First-principles data

cesium oxide (CsO2) in C2/m by DFT-r2SCAN (remark: has imaginary modes; may be too low, without LO-TO splitting) -> ω_max 1211 cm-1
InK6Te4Cl in P6_3mc by r2SCAN+rVV10 -> ω_max 189 cm-1, highest zone-center longitudinal optical phonon frequency 189 cm-1, average phonon frequency ⟨ω⟩ 98 cm-1, Debye temperature θD from the average phonon frequency 188 K, largest frequency gap in the phonon band structure 0 cm-1, zero-point vibrational energy 18.2 meV atom⁻¹
intermetallic CaRh2Sn in Fm-3m by DFT-r2SCAN -> ω_max 277 cm-1, average phonon frequency ⟨ω⟩ 155 cm-1, Debye temperature θD from the average phonon frequency 298 K, largest frequency gap in the phonon band structure 97 cm-1, zero-point vibrational energy 28.9 meV atom⁻¹, specific heat cv at 298 K 0.259 J/(g K)
Li2SrGeS4 in I-42m by DFT-r2SCAN -> ω_max 450 cm-1, highest zone-center longitudinal optical phonon frequency 450 cm-1, average phonon frequency ⟨ω⟩ 233 cm-1, Debye temperature θD from the average phonon frequency 446 K, largest frequency gap in the phonon band structure 71 cm-1, zero-point vibrational energy 43.3 meV atom⁻¹